| Compound | Symmetry | Case | Functional | Remark | Result | measured |
|---|---|---|---|---|---|---|
| intermetallic Ca₄PdZn | #123 | - | r²SCAN | - | plasma energy 3.93 eV; root-mean-square Fermi velocity 5.20 ×10⁵ m/s; figure of merit ρ_0λ 19.0 ×10⁻¹⁶ Ω m²; ħω_p,min 3.64 eV; largest principal plasma frequency 4.45 eV; resistivity–mean free path product along the best axis 16.6 ×10⁻¹⁶ Ω m² | - |
| Hf3Ru2Cu | P4/mmm | - | r²SCAN | metallic, and in good metals electrons carry most of the heat | ratio of bulk modulus to shear modulus 2.12; longitudinal sound velocity 4.71 km s⁻¹; sound velocity v_T (shear mode) 2.54 km s⁻¹; average sound velocity 2.83 km s⁻¹; characteristic Debye temperature Θ 329 K; minimum lattice contribution to the thermal conductivity 0.83 W/m·K | - |
| Y₃Sc₂Al₃O₁₂ garnet | - | - | r²SCAN | - | calculated direct gap E_g^dir 4.96 eV | band gap 6.0 eV (garnet, 298 K) |
| Ba2SrThTe7 | Imm2 | - | r2SCAN+rVV10 | - | volume 37.4 Å³ per atom | - |
| Cu2InGaS4 | I-4 | - | r²SCAN | - | Fröhlich coupling constant α for electrons 0.229; conduction-band polaron binding energy 8.5 meV; effective mass of the electron polaron 0.14 m₀; hole Fröhlich coupling constant 0.594; polaronic binding energy of a hole 22 meV; averaged LO-phonon energy E_LO 37 meV | - |
| intermetallic CuAu₆In₂ | #12 | - | BLYP | - | DOS near E_F (about ±0.2 eV) 0.295 states/eV per atom | - |
| Cs₄U(SCN)₈ | #85 | - | r2SCAN+rVV10 | - | elastic stiffness C16 -1.0 GPa | - |
| silver mercury iodide (Ag₂HgI₄) | #111 | Hg_{Ag} | r2SCAN+rVV10 with HSE06 band edges | further charges may be stable | (+1/−1) thermodynamic transition level above the valence band edge 1.53 eV; (+1/−1) thermodynamic transition level below the conduction band edge 0.50 eV | - |
| HfVAt₆ | #162 | - | r2SCAN+rVV10 | - | mean Bader atomic volume of hafnium 15.0 Å3; mean Bader atomic volume of vanadium 13.4 Å3; mean Bader atomic volume of astatine 48.5 Å3 | - |
| Ba2Bi2O2Te3 | C2/m | at 300 K | r2SCAN+rVV10 | - | lattice thermal conductivity κ_L in the a direction 0.92 W/m·K; lattice thermal conductivity along the b axis 2.5 W/m·K; c-axis lattice thermal conductivity 1.1 W/m·K | - |
| magnesium manganese sulfide (MgMnS₂) | #160 | - | HSE | - | calculated electronic band gap 3.62 eV | - |
| a-SiYON (31.6 at.% Si, 6.9 at.% Y, 37.5 at.% O and 24 at.% N) | - | - | r2SCAN+rVV10 | a learned potential made the glass | electronic dielectric constant 3.21; zero-frequency dielectric constant 8.35 | - |
| wurtzite BP | - | holes | HSE06 + SOC | - | S (600 K, doping 1e+18 cm⁻³) 532 μV K⁻¹; S (600 K, doping 1e+19 cm⁻³) 336 μV K⁻¹; S (600 K, doping 1e+20 cm⁻³) 155 μV K⁻¹ | - |
| intermetallic Na₃BaSr₂Bi₃ | #38 | - | HSE | - | calculated electronic band gap 0.89 eV | - |
| intermetallic YRh₄ZnGa₂ | #123 | - | r²SCAN | - | 4s-projected electron count per Ga site in the occupied bands 1.1; normalized first moment of the occupied Ga 4s projected density of states about E_F -7.19 eV; 4p-projected electron count per Ga site in the occupied bands 2.2; normalized first moment of the occupied Ga 4p projected density of states about E_F -3.55 eV | - |
| BaCu(SeO₄)₂ | #2 | - | r²SCAN | - | elastic stiffness C45 1.3 GPa; elastic stiffness C46 -0.2 GPa; elastic stiffness C56 -11.5 GPa | - |